{"compound": "C21H15BiO6", "space_group": "R3, No. 146", "method": "r2SCAN+rVV10", "elastic constant (C15) [GPa]": 1.4}
{"compound": "ZnFeSnF6", "space_group": "C2, No. 5", "method": "r2SCAN+U and HSE06", "elastic constant (C11) [GPa]": 95.7, "elastic constant (C12) [GPa]": 53.4, "elastic constant (C13) [GPa]": 49.3, "elastic constant (C22) [GPa]": 86.0, "elastic constant (C23) [GPa]": 46.5, "elastic constant (C33) [GPa]": 63.3}
{"compound": "Ni7Ge3", "space_group": "C2/m", "method": "r2SCAN meta-GGA", "elastic constant (C46) [GPa]": 1.0}
{"compound": "atacamite (dicopper chloride trihydroxide)", "method": "r2SCAN meta-GGA", "elastic constant (C44) [GPa]": 40.0, "elastic constant (C55) [GPa]": 20.9, "elastic constant (C66) [GPa]": 13.4}
{"compound": "Nb2Ir2GaSb", "space_group": "I-42d", "method": "r2SCAN meta-GGA", "elastic constant (C11) [GPa]": 280, "elastic constant (C12) [GPa]": 148, "elastic constant (C13) [GPa]": 147, "elastic constant (C33) [GPa]": 276, "elastic constant (C44) [GPa]": 88.1, "elastic constant (C66) [GPa]": 89.7}
{"compound": "BaCaZn", "space_group": "Cmcm, No. 63", "method": "r2SCAN+rVV10", "elastic constant (C11) [GPa]": 27.6, "elastic constant (C12) [GPa]": 10.5, "elastic constant (C13) [GPa]": 15.7, "elastic constant (C22) [GPa]": 21.1, "elastic constant (C23) [GPa]": 11.4, "elastic constant (C33) [GPa]": 31.8}
{"compound": "Ta2PdPt", "space_group": "Cmmm, No. 65", "method": "r2SCAN meta-GGA", "elastic constant (C11) [GPa]": 444, "elastic constant (C12) [GPa]": 172, "elastic constant (C13) [GPa]": 112, "elastic constant (C22) [GPa]": 407, "elastic constant (C23) [GPa]": 169, "elastic constant (C33) [GPa]": 449}
{"compound": "InSn4Bi", "space_group": "C2/m", "method": "r2SCAN meta-GGA", "elastic constant (C11) [GPa]": 51.8, "elastic constant (C12) [GPa]": 41.1, "elastic constant (C13) [GPa]": 27.5, "elastic constant (C22) [GPa]": 64.7, "elastic constant (C23) [GPa]": 34.3, "elastic constant (C33) [GPa]": 36.9}
{"compound": "Sr2ZnSi2", "space_group": "C2/m, No. 12", "method": "r2SCAN meta-GGA", "elastic constant (C11) [GPa]": 81.7, "elastic constant (C12) [GPa]": 23.0, "elastic constant (C13) [GPa]": 28.1, "elastic constant (C22) [GPa]": 102, "elastic constant (C23) [GPa]": 23.1, "elastic constant (C33) [GPa]": 105}
{"compound": "C14H4N2O8Pb2", "space_group": "C2/c, No. 15", "method": "r2SCAN+rVV10", "elastic constant (C11) [GPa]": 34.4, "elastic constant (C12) [GPa]": 28.0, "elastic constant (C13) [GPa]": 14.5, "elastic constant (C22) [GPa]": 40.7, "elastic constant (C23) [GPa]": 21.8, "elastic constant (C33) [GPa]": 34.7}
{"compound": "LaIr2In7", "space_group": "I4/mmm, No. 139", "method": "r2SCAN meta-GGA", "elastic constant (C11) [GPa]": 142, "elastic constant (C12) [GPa]": 50.1, "elastic constant (C13) [GPa]": 60.0, "elastic constant (C33) [GPa]": 124, "elastic constant (C44) [GPa]": 35.7, "elastic constant (C66) [GPa]": 40.2}
{"compound": "C12H12N10NiO4S2", "space_group": "P-1, No. 2", "method": "r2SCAN+rVV10", "elastic constant (C44) [GPa]": 12.1, "elastic constant (C55) [GPa]": 8.5, "elastic constant (C66) [GPa]": 9.7, "elastic constant (C14) [GPa]": 5.7, "elastic constant (C15) [GPa]": -0.7, "elastic constant (C16) [GPa]": 1.5}
{"compound": "Ta2Ni9Cu", "space_group": "P4/mmm, No. 123", "method": "r2SCAN meta-GGA", "elastic constant (C11) [GPa]": 318, "elastic constant (C12) [GPa]": 186, "elastic constant (C13) [GPa]": 185, "elastic constant (C33) [GPa]": 305, "elastic constant (C44) [GPa]": 136, "elastic constant (C66) [GPa]": 131}
{"compound": "C5H10Cl3MoO2", "space_group": "P-1, No. 2", "method": "r2SCAN+rVV10", "elastic constant (C24) [GPa]": -1.5, "elastic constant (C25) [GPa]": 0.6, "elastic constant (C26) [GPa]": 1.3, "elastic constant (C34) [GPa]": 0.5, "elastic constant (C35) [GPa]": -2.4, "elastic constant (C36) [GPa]": -0.6}
{"compound": "Ti2Pt3Al", "space_group": "Cmmm, No. 65", "method": "r2SCAN meta-GGA", "elastic constant (C44) [GPa]": 90.2, "elastic constant (C55) [GPa]": 96.5, "elastic constant (C66) [GPa]": 76.4}
{"compound": "MgGa6Al3", "space_group": "P2_1/m, No. 11", "method": "r2SCAN meta-GGA", "elastic constant (C46) [GPa]": 1.1}
{"compound": "TaCoRuAl", "space_group": "F-43m, No. 216", "method": "r2SCAN meta-GGA", "elastic constant (C11) [GPa]": 331, "elastic constant (C12) [GPa]": 176, "elastic constant (C44) [GPa]": 135}
{"compound": "Na3Mg2SbO6", "space_group": "C2/m", "method": "r2SCAN meta-GGA", "elastic constant (C11) [GPa]": 247, "elastic constant (C12) [GPa]": 64.8, "elastic constant (C13) [GPa]": 37.1, "elastic constant (C22) [GPa]": 251, "elastic constant (C23) [GPa]": 37.7, "elastic constant (C33) [GPa]": 198}
{"compound": "Ta3Nb2W4", "space_group": "C2/m", "method": "r2SCAN meta-GGA", "elastic constant (C44) [GPa]": 59.7, "elastic constant (C55) [GPa]": 97.1, "elastic constant (C66) [GPa]": 67.5, "elastic constant (C15) [GPa]": 0.1, "elastic constant (C25) [GPa]": 4.3, "elastic constant (C35) [GPa]": 0.2}
{"compound": "LaRh2Pt3", "space_group": "Cmmm, No. 65", "method": "r2SCAN meta-GGA", "elastic constant (C44) [GPa]": 76.8, "elastic constant (C55) [GPa]": 80.7, "elastic constant (C66) [GPa]": 71.2}
{"compound": "CoSF", "space_group": "P2/m, No. 10", "method": "r2SCAN meta-GGA", "elastic constant (C46) [GPa]": -0.1}
{"compound": "RbAlSiO4", "space_group": "Pna21", "method": "r2SCAN meta-GGA", "elastic constant (C11) [GPa]": 57.4, "elastic constant (C12) [GPa]": 29.3, "elastic constant (C13) [GPa]": 40.1, "elastic constant (C22) [GPa]": 96.1, "elastic constant (C23) [GPa]": 21.4, "elastic constant (C33) [GPa]": 118}
{"compound": "Mg3RhSn2", "space_group": "Immm, No. 71", "method": "r2SCAN meta-GGA", "elastic constant (C44) [GPa]": 4.7, "elastic constant (C55) [GPa]": 24.5, "elastic constant (C66) [GPa]": 39.7}
{"compound": "NbNi8", "space_group": "I4/mmm", "method": "r2SCAN meta-GGA", "elastic constant (C11) [GPa]": 365, "elastic constant (C12) [GPa]": 113, "elastic constant (C13) [GPa]": 188, "elastic constant (C33) [GPa]": 299, "elastic constant (C44) [GPa]": 131, "elastic constant (C66) [GPa]": 56.7}